Calculated properties

HfZr3C2 in P-3m1, trigonal | DFT-PBEsol | volume of the unit cell 200.0 Å³ | number of formula units Z 2 | volume per atom 16.67 Å³
La3Au3SbP2H3 in R3, rhombohedral | PET-OMAD-S (machine-learned potential) | volume of the unit cell (hexagonal axes) 658.8 Å³ | number of atoms in the cell 36 | volume per atom 18.30 Å³
CsKIn2O2 in P1 | SOGGA | volume of the unit cell 147.8 Å³ | number of formula units Z 1
Na11Zr8Ti2S24 in C2/m | DFT-PBEsol | volume of the unit cell 1886 Å³ | number of atoms in the cell 90 | volume per atom 20.96 Å³